Calculated properties

TiNi2Cu (Pmmn) | DFT-r2SCAN | theoretical density 8.05 g/cc | decomposition energy (negative if stable) 23 meV atom⁻¹ | cohesion energy 4.80 eV per atom | electronic DOS g(E_F) 0.51 per eV per atom
Y3MgN (Pm-3m) | DFT-r2SCAN | theoretical density 4.36 g/cc | decomposition energy (negative if stable) 2 meV atom⁻¹ | electronic DOS g(E_F) 0.79 per eV per atom
Dy3SnC (Pm-3m) | r2SCAN+rVV10 | theoretical density 8.96 g/cc | electronic DOS g(E_F) 0.39 per eV per atom
alpha-Bi2O3 (P21/c) | DFT-r2SCAN | theoretical density 9.27 g/cc | decomposition energy (negative if stable) -51 meV atom⁻¹ | cohesion energy 3.90 eV per atom [lab value: density = 9 g/cm³ (bismite), cohesive energy = 1735.6 kJ/mol (298 K, enthalpy of atomisation at 298.15 K)]
Te4O11F2 (C2221) | DFT-r2SCAN | theoretical density 6.31 g/cc | decomposition energy (negative if stable) 64 meV atom⁻¹ | cohesion energy 3.52 eV per atom
NaAlSi2O6 (P2) | DFT-r2SCAN | theoretical density 2.39 g/cc | decomposition energy (negative if stable) 52 meV atom⁻¹ | cohesion energy 6.06 eV per atom [lab value: NaAlSi2O6 (jadeite, C2/c): density = 3.3 g/cm³ (298 K)]
Tl3PS4 (P21), no spin | r2SCAN+rVV10 | theoretical density 5.96 g/cc | cohesion energy 3.33 eV per atom [lab value: Tl3PS4 (K3PS4 type, Pnma): density = 6.04 g/cm³ (X-ray density, X-ray diffraction)]
CaMo6Se2S6 (R-3) | DFT-r2SCAN | theoretical density 5.55 g/cc | decomposition energy (negative if stable) 33 meV atom⁻¹ | cohesion energy 4.86 eV per atom | electronic DOS g(E_F) 0.52 per eV per atom
LaThS3 (R3c) | r2SCAN+rVV10 | theoretical density 5.43 g/cc | decomposition energy (negative if stable) 200 meV atom⁻¹ | cohesion energy 6.18 eV per atom | electronic DOS g(E_F) 0.46 per eV per atom
Si2B3O4N3 (Cm) | DFT-r2SCAN | theoretical density 2.17 g/cc | decomposition energy (negative if stable) 44 meV atom⁻¹ | cohesion energy 6.63 eV per atom
Li3Zn3Si (P-3m1) | r2SCAN+rVV10 | theoretical density 3.97 g/cc | cohesion energy 2.31 eV per atom | electronic DOS g(E_F) 0.199 per eV per atom
KAgPtBr6 (R3) | r2SCAN+rVV10 | theoretical density 5.48 g/cc | cohesion energy 2.86 eV per atom